Computed values

| Formula | Symmetry | System | Theory | Vibrational entropy at 800 K by SCPH in a learned potential [J/(mol K)] | SCPH stabilisation temperature with a machine-learned force field [K] | MLIP-based SCPH anharmonicity σ at T = 800 K excluding zero-point fluctuations |
|---|---|---|---|---|---|---|
| Ti4GeN2 | Cmcm | temperature: 800 | PET-MAD, anharmonic (SCPH), on a structure that the potential relaxed and DFT didn't | 291.9 | 0.0 | 0.24 |